Task: estimate the HSE06 result for BeCdGe2P4 in I-4.
Answer: unit cell volume (Z = 2) 317.8 Å³

Q: What does r2SCAN give for FrK2F3 in P-3m1?
A: The unit cell volume is 132.1 Å³ and the number of formula units Z is 1.

Task: estimate the PBEsol result for YIrInGa4 in P4/mmm.
Answer: unit cell volume (7 atoms) 130.4 Å³ and volume per atom 18.63 Å³

Q: What does optB88-vdW give for MgZnYSi2 in Pmmm?
A: The unit cell volume is 93.90 Å³ and the number of atoms in the cell is 5.

Q: What does MACE-MPA-0+D3(BJ) (machine-learned potential) give for distrontium divanadate in Cmcm?
A: The unit cell volume is 537.2 Å³ and the number of formula units Z is 4.

Q: What does PBEsol give for SnHgSe2 in P-4m2?
A: The unit cell volume is 131.0 Å³ and the number of atoms in the cell is 4.

Q: What does PBEsol give for CaAs2O6 in P-31m?
A: The unit cell volume (Z = 1) is 103.7 Å³.

Task: estimate the r2SCAN result for silver orthovanadate in Pmn21.
Answer: unit cell volume (Z = 2) 234.7 Å³ and volume per atom 14.67 Å³

Task: estimate the r2SCAN result for Hf5ScAu8 in Amm2.
Answer: unit cell volume 530.3 Å³, number of atoms in the cell 28 and volume per atom 18.94 Å³

Task: estimate the SevenNet-0 (machine-learned potential) result for NbZn2Co in P4/mmm.
Answer: unit cell volume 57.90 Å³ and number of formula units Z 1

Q: What does r2SCAN give for MgBe13Te14 in P3?
A: The unit cell volume (Z = 1) is 653.8 Å³.

Task: estimate the r2SCAN result for Pb5ZnSe3Te3 in P3m1.
Answer: unit cell volume 370.7 Å³ and number of atoms in the cell 12

Task: estimate the MACE-MPA-0 (machine-learned potential) result for Al5N2P2As in Imm2 (remark: doubtful: it relaxed to a cell whose proportions differ from the given one's by over 8%).
Answer: unit cell volume 327.7 Å³ and number of formula units Z 2

Q: What does r2SCAN+rVV10 give for Ta2PdSe4S2 in C2/m?
A: The unit cell volume (Z = 2) is 382.3 Å³.

Q: What does r2SCAN give for magnesium antimonate in P-421m?
A: The unit cell volume (18 atoms) is 207.2 Å³.

Q: What does PBE give for C54 TiSi2 in Fddd?
A: The unit cell volume (24 atoms) is 341.0 Å³ and the volume per atom is 14.21 Å³.